Task: estimate the LDA result for the point defect $\mathrm{O_{N}}$ in orthorhombic GaNZr$_{3}$ (space group Cmcm) (on 1 of 6 sublattice sites).
Answer: density of states within about 0.4 eV of the Fermi level 0.607 states/eV per atom

Task: estimate the HSE06 result for the neutral point defect $\mathrm{Va_{Nb}}$ (site 2 of 3) in trigonal CNb$_{10}$Si$_{6}$ (space group P$\bar{3}$1m) (34-atom supercell).
Answer: density of states within about 0.4 eV of the Fermi level 0.359 states/eV per atom

Task: estimate the r2SCAN+rVV10 result for tetragonal NiPd$_{5}$Ti$_{2}$ (space group I4/mmm).
Answer: density of states within about 0.4 eV of the Fermi level 0.781 states/eV per atom and energy of mixing from TiNi3 and TiPd3 in the Pm-3m structure 32.74 meV/atom

Q: What does HSE06 give for tetragonal Co$_{3}$IrNb$_{4}$ (space group I4/mmm)?
A: The density of states within about 0.4 eV of the Fermi level is 0.779 states/eV per atom, the shear modulus (Hill average) is 68.69 GPa, the Young's modulus (Hill average) is 188.1 GPa, the highest zone-centre vibration of the computed cell is 273.8 cm⁻¹, the energy of mixing from NbIr and NbCo in the P4/mmm structure is 16.52 meV/atom and the Poisson's ratio (Hill average) is 0.369.

Task: estimate the HSE06 result for Hf3NbCo2 (space group P4/mmm).
Answer: density of states within about 0.4 eV of the Fermi level 0.661 states/eV per atom

Q: What does r2SCAN+SOC give for the point defect $\mathrm{Cd_{Sn}}$ in Cu3Au-type Pt$_{3}$Sn (on 1 of 8 sublattice sites)?
A: The density of states within about 0.4 eV of the Fermi level is 0.391 states/eV per atom.

Task: estimate the PBEsol result for La3Ti4O12 (space group Amm2).
Answer: density of states within about 0.4 eV of the Fermi level 0.242 states/eV per atom

Task: estimate the PBEsol result for triclinic C$_{8}$Si$_{4}$Ta$_{3}$Zr (space group P1).
Answer: density of states within about 0.4 eV of the Fermi level 0.301 states/eV per atom and energy of mixing from TaSiC2 and ZrSiC2 in the Cm structure -3.147 meV/atom

Q: What does r²SCAN give for rhombohedral As$_{3}$La$_{8}$NP$_{3}$ (space group R$\bar{3}$m)?
A: The density of states within about 0.4 eV of the Fermi level is 0.547 states/eV per atom.

Q: What does optB86b-vdW give for the point defect $\mathrm{Zr_{Ta}}$ in rhombohedral C$_{7}$Hf$_{2}$Ta$_{2}$V$_{3}$ (space group R$\bar{3}$m) (x_Zr = 16.7%)?
A: The density of states within about 0.4 eV of the Fermi level is 0.417 states/eV per atom.

Task: estimate the HSE06 result for Hf6MnAsP (space group P-6) (spins ferromagnetic).
Answer: density of states within about 0.4 eV of the Fermi level 0.416 states/eV per atom and spin polarisation near the Fermi level -2.65 %

Q: What does HISS give for Li substituting for Pd (10-fold site) in Ca2Pd6Sb (space group C2/m) (1 in 24)?
A: The density of states within about 0.4 eV of the Fermi level is 0.355 states/eV per atom.

Task: estimate the HSE06 result for TaPd6Zn (space group P4/mmm).
Answer: density of states within about 0.4 eV of the Fermi level 0.282 states/eV per atom

Task: estimate the TM result for the neutral point defect $\mathrm{Va_{Sr}}$ (site 1 of 3) in tetragonal BaMg$_{4}$Sr$_{5}$ (space group P4/mmm) (40-atom supercell).
Answer: density of states within about 0.4 eV of the Fermi level 1.115 states/eV per atom

Q: What does HSE06 give for tetragonal AlGaOSc$_{6}$ (space group I$\bar{4}$m2)?
A: The density of states within about 0.4 eV of the Fermi level is 0.808 states/eV per atom.

Task: estimate the HSE06 result for Ga substituting for Si (next to 1 Hf, 3 Ni, 1 Si and 4 Zr) in Hf2ZrNi2Si3 (space group C2/m) (16.7% Ga).
Answer: density of states within about 0.4 eV of the Fermi level 0.414 states/eV per atom

Q: What does r²SCAN give for I substituting for Te in Y2TeS (space group R3m) (1 in 13) (remark: doubtful: the average over energy may be far from the value at the Fermi level itself, and can even change the other way)?
A: The density of states within about 0.4 eV of the Fermi level is 0.365 states/eV per atom.

Q: What does HSE06 give for hexagonal Nb$_{3}$Te$_{4}$ (space group P6$_{3}$/m)?
A: The density of states within about 0.4 eV of the Fermi level is 0.291 states/eV per atom.

Q: What does BEEF-vdW give for tetragonal FeIr$_{3}$ (space group P4/mmm) ((001) biaxial strain, ε$_{∥}$ = +2.25%, ε$_{⊥}$ = 0)?
A: The density of states within about 0.4 eV of the Fermi level is 1.153 states/eV per atom, the largest spin moment on one atom is 2.867 μB, the energy relative to the unstrained cell is 25.03 meV/atom and the mean in-plane stress, positive in tension is 12.03 GPa.

Task: estimate the r²SCAN result for Mo substituting for As in Cu3AsS4 (space group P-43m) (1 in 4).
Answer: density of states within about 0.4 eV of the Fermi level 0.292 states/eV per atom

Task: estimate the r2SCAN+SOC result for the point defect $\mathrm{In_{Sc}}$ (site 1 of 3) in rhombohedral N$_{8}$Sc$_{5}$Ti$_{3}$ (space group R$\bar{3}$m) (x_In = 20%).
Answer: density of states within about 0.4 eV of the Fermi level 0.266 states/eV per atom

Task: estimate the vdW-DF result for orthorhombic NbTa$_{6}$W$_{5}$ (space group Immm).
Answer: density of states within about 0.4 eV of the Fermi level 0.868 states/eV per atom

Task: estimate the BEEF-vdW result for orthorhombic CoIrMo$_{2}$Ru$_{2}$Si$_{6}$ (space group Fmm2) ([010], [001] shear strain component = +1.2%).
Answer: density of states within about 0.4 eV of the Fermi level 0.462 states/eV per atom, energy relative to the unstrained cell 0.144 meV/atom and shear stress 0.253 GPa

Task: estimate the AM05 result for orthorhombic AlRu$_{6}$Ti$_{5}$ (space group Immm).
Answer: density of states within about 0.4 eV of the Fermi level 0.357 states/eV per atom

Q: What does OFR2 give for a neutral Mg vacancy in MgAu5Al (space group P4/mmm) (28-atom cell)?
A: The density of states within about 0.4 eV of the Fermi level is 0.313 states/eV per atom.

Task: estimate the LDA result for rhombohedral Ge$_{3}$Si$_{2}$Sn$_{3}$ (space group R3m).
Answer: density of states within about 0.4 eV of the Fermi level 0.152 states/eV per atom

Task: estimate the LDA result for β-NV$_{2}$ (space group P$\bar{3}$1m).
Answer: density of states within about 0.4 eV of the Fermi level 0.625 states/eV per atom

Q: What does optB88-vdW give for LaGaAl (space group Amm2)?
A: The density of states within about 0.4 eV of the Fermi level is 0.664 states/eV per atom.

Q: What does r²SCAN give for AgSnBi (space group P4/nmm)?
A: The density of states within about 0.4 eV of the Fermi level is 0.495 states/eV per atom.

Q: What does PBEsol give for the point defect $\mathrm{Ni_{Fe}}$ (next to 2 Fe and 10 Mn) in orthorhombic Fe$_{3}$Mn$_{13}$ (space group Amm2) (on 1 of 6 sublattice sites) (remark: doubtful)?
A: The density of states within about 0.4 eV of the Fermi level is 1.224 states/eV per atom, the spin polarisation near the Fermi level is -2.99 %, the net spin moment of the cell is 2.456 μB and the largest spin moment on one atom is 1.422 μB.

Task: estimate the r²SCAN result for hexagonal B$_{2}$Pt$_{6}$Y (space group P6/mmm).
Answer: density of states within about 0.4 eV of the Fermi level 0.291 states/eV per atom

Q: What does PBEsol give for tetragonal B$_{2}$IrLaRu (space group I$\bar{4}$m2)?
A: The density of states within about 0.4 eV of the Fermi level is 0.364 states/eV per atom.